DFT-HSE06 run on Ti16Ge8O47Se (space group P1), spin polarization neglected finished: density = 2.55 g/cm³
DFT-r2SCAN run on Fe-B-Ga metallic glass (27 at.% B and 5 at.% Ga, balance Fe) (remark: a learned potential made the glass) finished: density = 7.232 g/cm³, mean coordination = 11.93, mean bond length = 2.437 Å, formation energy = -0.018 eV/atom
DFT-r2SCAN run on Ga4NbZr (space group Pmmm) finished: density = 7.61 g/cm³, energy above competing phases = 40 meV/atom, cohesive energy = 4.38 eV/atom, states at Fermi level = 0.31 per eV per atom
r²SCAN+U run on SnMnO4 (space group Cmmm) finished: density = 6.15 g/cm³, energy above competing phases = 57 meV/atom
DFT-r2SCAN run on SnMg2GeN4 (space group I-4) finished: density = 4.80 g/cm³, energy above competing phases = 34 meV/atom, cohesive energy = 4.30 eV/atom
DFT-r2SCAN run on ZrSi2O6 (space group C2/c) finished: density = 3.50 g/cm³, energy above competing phases = 58 meV/atom, cohesive energy = 6.77 eV/atom
DFT-r2SCAN run on BiInHf2O8 (space group P2) finished: density = 8.88 g/cm³, energy above competing phases = 41 meV/atom, cohesive energy = 5.87 eV/atom
DFT-r2SCAN run on Ga2Cu2Mn4N (space group I4/mmm) finished: density = 7.17 g/cm³, cohesive energy = 3.75 eV/atom, states at Fermi level = 0.443 per eV per atom
r²SCAN+rVV10 run on RbCu2In9 (space group P6/mmm) finished: density = 6.87 g/cm³, energy above competing phases = 56 meV/atom, cohesive energy = 2.83 eV/atom, states at Fermi level = 0.43 per eV per atom
DFT-r2SCAN run on Nb2MgSi (space group Cm) finished: density = 5.52 g/cm³, energy above competing phases = 55 meV/atom, cohesive energy = 5.25 eV/atom, states at Fermi level = 0.56 per eV per atom
DFT-r2SCAN run on Al3Zn4La2Si (space group P-4m2) finished: density = 5.50 g/cm³
DFT-r2SCAN run on LaTa7O19 (space group Amm2) finished: density = 8.29 g/cm³, energy above competing phases = 55 meV/atom, cohesive energy = 7.37 eV/atom